Calculated properties

## rhodium triarsenide (RhAs3) (space group Im-3)
r²SCAN with spin–orbit coupling results
remark: The undoped crystal's own electrons and holes change the coefficient by 10 μV/K or more up to 10¹⁸ per cm³ at 300 K, up to 10¹⁹ at 600 K and up to 10¹⁹ at 900 K, and the second set's often at heavier doping and lower temperature too. Those values hang on the gap, and on giving electrons and holes the same relaxation time. r2SCAN can close a real gap. HSE06 gives these bands a gap of 0.04 eV
Seebeck coefficient α at 300 K without doping: 29 μV K⁻¹
Seebeck coefficient α at 600 K without doping: 31 μV K⁻¹
Seebeck coefficient α at 900 K without doping: 31 μV K⁻¹

## Ba3CaBi2O9 (space group P-3m1)
r²SCAN with spin–orbit coupling results
remark: The undoped crystal's own electrons and holes change the coefficient by 10 μV/K or more up to 10¹⁹ per cm³ at 600 K and up to 10²⁰ at 900 K, and the second set's often at heavier doping and lower temperature too. Those values, of which some even have their sign reversed, hang on the gap, and on giving electrons and holes the same relaxation time. r2SCAN usually makes a gap too narrow. HSE06 gives these bands a gap of 1.38 eV
undoped thermopower at 300 K with ∇T along a: -697 μV K⁻¹
undoped thermopower at 600 K with ∇T along a: -340 μV K⁻¹
undoped thermopower at 900 K with ∇T along a: -231 μV K⁻¹
intrinsic Seebeck coefficient along the c axis at 300 K: -671 μV K⁻¹
intrinsic Seebeck coefficient along the c axis at 600 K: -327 μV K⁻¹
intrinsic Seebeck coefficient along the c axis at 900 K: -218 μV K⁻¹

## CaPtGe2 (space group Immm)
r²SCAN with spin–orbit coupling results
remark: The undoped crystal's own electrons and holes change the coefficient by 10 μV/K or more up to 10²¹ per cm³ at 300 K, up to 10²¹ at 600 K and up to 10²¹ at 900 K, and the second set's often at heavier doping and lower temperature too. Those values, of which some even have their sign reversed, hang on the overlap, and on giving electrons and holes the same relaxation time. HSE06 gives these bands no gap
Seebeck coefficient α at 300 K without doping: -7 μV K⁻¹
Seebeck coefficient α at 600 K without doping: -11 μV K⁻¹
Seebeck coefficient α at 900 K without doping: -14 μV K⁻¹

## wurtzite boron arsenide
r²SCAN with spin–orbit coupling results
undoped thermopower at 900 K with ∇T along a: -279 μV K⁻¹
intrinsic Seebeck coefficient along the c axis at 900 K: 333 μV K⁻¹

## Zr2RuPdSb2 (space group I-42d)
r²SCAN with spin–orbit coupling results
remark: The undoped crystal's own electrons and holes change the coefficient by 10 μV/K or more up to 10¹⁹ per cm³ at 900 K, and the second set's often at heavier doping and lower temperature too. Those values hang on the gap, and on giving electrons and holes the same relaxation time. HSE06 gives these bands a gap of 1.14 eV
undoped thermopower at 600 K with ∇T along a: -79 μV K⁻¹
undoped thermopower at 900 K with ∇T along a: -85 μV K⁻¹
intrinsic Seebeck coefficient along the c axis at 600 K: 115 μV K⁻¹
intrinsic Seebeck coefficient along the c axis at 900 K: 46 μV K⁻¹

## type-II clathrate germanium
r²SCAN with spin–orbit coupling results
remark: The undoped crystal's own electrons and holes change the coefficient by 10 μV/K or more up to 10¹⁸ per cm³ at 900 K, and the second set's often at heavier doping and lower temperature too. Those values hang on the gap, and on giving electrons and holes the same relaxation time. r2SCAN usually makes a gap too narrow. In the DFT code and without spin-orbit coupling, HSE06 gives these bands a gap of 1.43 eV
Seebeck coefficient α at 600 K without doping: -624 μV K⁻¹
Seebeck coefficient α at 900 K without doping: -494 μV K⁻¹

## IrBiP (space group P21/c)
HSE06 with spin–orbit coupling results
intrinsic thermopower along the most conductive direction at 300 K: 264 μV K⁻¹
intrinsic thermopower along the most conductive direction at 600 K: 183 μV K⁻¹
intrinsic thermopower along the most conductive direction at 900 K: 144 μV K⁻¹
intrinsic thermopower along the second most conductive direction at 300 K: -39 μV K⁻¹
intrinsic thermopower along the second most conductive direction at 600 K: -94 μV K⁻¹
intrinsic thermopower along the second most conductive direction at 900 K: -114 μV K⁻¹

## KNdTe2 (space group R-3m)
r²SCAN with spin–orbit coupling results
undoped thermopower at 600 K with ∇T along a: 70 μV K⁻¹
undoped thermopower at 900 K with ∇T along a: -61 μV K⁻¹
intrinsic Seebeck coefficient along the c axis at 600 K: -661 μV K⁻¹
intrinsic Seebeck coefficient along the c axis at 900 K: -463 μV K⁻¹

## Sc4C3 (space group I-43d)
r²SCAN with spin–orbit coupling results
remark: The undoped crystal's own electrons and holes change the coefficient by 10 μV/K or more up to 10¹⁸ per cm³ at 600 K and up to 10¹⁹ at 900 K, and the second set's often at heavier doping and lower temperature too. Those values hang on the gap, and on giving electrons and holes the same relaxation time. r2SCAN usually makes a gap too narrow. HSE06 gives these bands a gap of 1.01 eV
Seebeck coefficient α at 300 K without doping: 257 μV K⁻¹
Seebeck coefficient α at 600 K without doping: 282 μV K⁻¹
Seebeck coefficient α at 900 K without doping: 268 μV K⁻¹

## tetradymite (Bi2Te2S)
HSE06 with spin–orbit coupling results
undoped thermopower at 300 K with ∇T along a: -212 μV K⁻¹
undoped thermopower at 600 K with ∇T along a: -112 μV K⁻¹
intrinsic Seebeck coefficient along the c axis at 300 K: 131 μV K⁻¹
intrinsic Seebeck coefficient along the c axis at 600 K: 177 μV K⁻¹
intrinsic Seebeck coefficient along the c axis at 900 K: 222 μV K⁻¹

## Ba2Ag2HfSe5 (space group C2/m)
r²SCAN with spin–orbit coupling results
remark: The undoped crystal's own electrons and holes change the coefficient by 10 μV/K or more up to 10¹⁸ per cm³ at 600 K and up to 10¹⁹ at 900 K, and the second set's often at heavier doping and lower temperature too. Those values, of which some even have their sign reversed, hang on the gap, and on giving electrons and holes the same relaxation time. r2SCAN usually makes a gap too narrow. HSE06 gives these bands a gap of 0.85 eV
Seebeck coefficient α at 300 K without doping: 19 μV K⁻¹
Seebeck coefficient α at 600 K without doping: -32 μV K⁻¹
Seebeck coefficient α at 900 K without doping: -62 μV K⁻¹

## LiBaAs (space group P-6m2)
r²SCAN with spin–orbit coupling results
remark: The undoped crystal's own electrons and holes change the coefficient by 10 μV/K or more up to 10¹⁸ per cm³ at 900 K, and the second set's often at heavier doping and lower temperature too. Those values hang on the gap, and on giving electrons and holes the same relaxation time. r2SCAN usually makes a gap too narrow. HSE06 gives these bands a gap of 1.20 eV
Seebeck coefficient α at 600 K without doping: -106 μV K⁻¹
Seebeck coefficient α at 900 K without doping: -6 μV K⁻¹

## Sr2Ca2P2O (space group I4/mmm)
r²SCAN with spin–orbit coupling results
undoped thermopower at 900 K with ∇T along a: -380 μV K⁻¹
intrinsic Seebeck coefficient along the c axis at 900 K: -418 μV K⁻¹

## AgSn2As3 (space group Cc)
HSE06 with spin–orbit coupling results
Seebeck coefficient α at 300 K without doping: -4 μV K⁻¹
Seebeck coefficient α at 600 K without doping: -33 μV K⁻¹
Seebeck coefficient α at 900 K without doping: -56 μV K⁻¹

## FeOCl-type titanium nitride bromide
r²SCAN with spin–orbit coupling results
remark: The undoped crystal's own electrons and holes change the coefficient by 10 μV/K or more up to 10¹⁸ per cm³ at 900 K, and the second set's often at heavier doping and lower temperature too. Those values hang on the gap, and on giving electrons and holes the same relaxation time. r2SCAN usually makes a gap too narrow. HSE06 gives these bands a gap of 1.61 eV
Seebeck coefficient α at 600 K without doping: 37 μV K⁻¹
Seebeck coefficient α at 900 K without doping: 37 μV K⁻¹

## Cu2CdSnTe2Se2 (space group Fmm2)
r²SCAN with spin–orbit coupling results
remark: The undoped crystal's own electrons and holes change the coefficient by 10 μV/K or more up to 10¹⁹ per cm³ at 300 K, up to 10²⁰ at 600 K and up to 10²⁰ at 900 K, and the second set's often at heavier doping and lower temperature too. Those values, of which some even have their sign reversed, hang on the overlap, and on giving electrons and holes the same relaxation time. r2SCAN can close a real gap. HSE06 gives these bands a gap of 0.39 eV
undoped thermopower at 300 K with ∇T along a: 28 μV K⁻¹
undoped thermopower at 600 K with ∇T along a: 10 μV K⁻¹
undoped thermopower at 900 K with ∇T along a: 9 μV K⁻¹
intrinsic b-axis thermopower at 300 K: -83 μV K⁻¹
intrinsic b-axis thermopower at 600 K: -98 μV K⁻¹
intrinsic b-axis thermopower at 900 K: -91 μV K⁻¹

## La6CrO12 (space group R-3)
r²SCAN with spin–orbit coupling results
remark: The undoped crystal's own electrons and holes change the coefficient by 10 μV/K or more up to 10¹⁹ per cm³ at 900 K, and the second set's often at heavier doping and lower temperature too. Those values hang on the gap, and on giving electrons and holes the same relaxation time. r2SCAN usually makes a gap too narrow. HSE06 gives these bands a gap of 2.03 eV; The holes are so heavy that they may hop rather than move in bands, which the calculation assumes
Seebeck coefficient α at 600 K without doping: 678 μV K⁻¹
Seebeck coefficient α at 900 K without doping: 512 μV K⁻¹